First-principles data

Task: estimate the r2SCAN+U+rVV10 result for Rb2VCl6 [Immm].
Answer: Curie point temperature 1.9 K, mean-field critical temperature 2.6 K, Curie–Weiss temperature 2.6 K, bandwidth of the spin-wave dispersion 3.3 meV, spin wave stiffness D 8.6 meV Å² and magnetic exchange stiffness (Aex) 0.02 pJ/m